{"formula": "tetragonal Cr₅F₂₄Li₄Na₆", "sg": "I4₁/a", "xc": "r2SCAN+U", "cell volume (Z = 4) [Å³]": 1753}
{"formula": "tetragonal Ru₂TaW₂", "sg": "I4/mmm", "xc": "MACE-MPA-0 (machine-learned potential)", "cell volume (10 atoms) [Å³]": 154.3}